First-principles data

compound; symmetry; method; result
YPbCsI₆; #149; r²SCAN+rVV10; "distance to the convex hull 45 meV/atom; energy of cohesion 3.22 eV per atom; ρ_calc 4.39 g/cm³; E_form (SOC) -1.299 eV per atom"
AgPt₄Pu; #216; DFT (r2SCAN); "distance to the convex hull 0.0 meV/atom; energy of cohesion 5.48 eV per atom; ρ_calc 17.39 g/cm³; E_form (SOC) -0.674 eV per atom"
BaSr3F8; Pm-3m; DFT (r2SCAN); "distance to the convex hull 14 meV/atom; energy of cohesion 5.42 eV per atom; ρ_calc 4.48 g/cm³"
MnSrRb₂F₆; #225; r²SCAN+U; "distance to the convex hull 43 meV/atom; ρ_calc 3.97 g/cm³"